* Zr2Fe3Co (space group R-3m): r2SCAN meta-GGA worst-axis ρ$_{0λ}$ 12.8 ×10⁻¹⁶ Ω m², spin polarization of the current 17 %
* orthorhombic CaIrGa (space group Imma): r2SCAN meta-GGA worst-axis ρ$_{0λ}$ 20.7 ×10⁻¹⁶ Ω m²